HISS+SOC predicts that Sc6CuTeSe (space group P-62m, hexagonal) (remark: doubtful: it includes the strain energy of another functional's geometry) has a ΔE relative to the P-6 configuration of 2.355 meV per atom.